Calculations on GaAlIn4As4Sb2 [P1] with PBEsol (remark: doubtful: it relaxed to a cell whose proportions differ from the given one's by over 8%) yield a conventional cell volume of 338.6 Å³ and a number of formula units Z of 1.

Calculations on SnHfSr2O6 [P4/m] with PBEsol yield a conventional cell volume of 133.9 Å³, a number of formula units Z of 1 and a volume per atom of 13.39 Å³.